{"formula": "CuAg₃Al₄O₈", "sg": "R3̄m, No. 166", "xc": "PBEsol", "volume of the conventional unit cell (hexagonal axes) [Å³]": 513.2, "number of formula units Z": 3, "volume per atom [Å³]": 10.69}
{"formula": "PtGe₂", "sg": "Fm3̄m, No. 225", "xc": "HSE06", "volume of the conventional unit cell (Z = 4) [Å³]": 216.3}
{"formula": "Al₁₇O₂₄(AsO₄)", "sg": "R3, No. 146", "xc": "r²SCAN", "volume of the conventional unit cell (hexagonal axes) [Å³]": 1297, "number of atoms in the cell": 138}
{"formula": "Ca₃S₂Se", "sg": "P3̄m1, No. 164", "xc": "PET-MAD-S 1.6 (machine-learned potential)", "volume of the conventional unit cell (6 atoms) [Å³]": 145.1, "volume per atom [Å³]": 24.19}
{"formula": "ZrCo5Zn7", "sg": "Imm2", "xc": "r²SCAN", "volume of the conventional unit cell [Å³]": 347.1, "number of formula units Z": 2}
{"formula": "PbSrTiZrO₆", "sg": "F4̄3m, No. 216", "xc": "SevenNet-l3i5 (machine-learned potential)", "volume of the conventional unit cell [Å³]": 541.7, "number of atoms in the cell": 40, "volume per atom [Å³]": 13.54}
{"formula": "GaAl3", "sg": "Pm-3m", "xc": "r²SCAN", "volume of the conventional unit cell [Å³]": 64.36, "number of formula units Z": 1, "volume per atom [Å³]": 16.09}
{"formula": "Cs₂TlCu₂F₇", "sg": "I4/mmm, No. 139", "xc": "r²SCAN", "volume of the conventional unit cell (24 atoms) [Å³]": 401.0}
{"formula": "FeCoZn", "sg": "I4mm, No. 107", "xc": "r²SCAN", "volume of the conventional unit cell (Z = 2) [Å³]": 72.56}
{"formula": "galena (PbS)", "xc": "PW91", "volume of the conventional unit cell [Å³]": 215.3, "number of atoms in the cell": 8}
{"formula": "TaNb₂P₃", "sg": "I4₁md, No. 109", "xc": "HISS", "volume of the conventional unit cell [Å³]": 372.2, "number of formula units Z": 4}
{"formula": "Cu₃Ru₃Nb₂", "sg": "P3̄m1, No. 164", "xc": "r²SCAN", "volume of the conventional unit cell (16 atoms) [Å³]": 225.1, "volume per atom [Å³]": 14.07}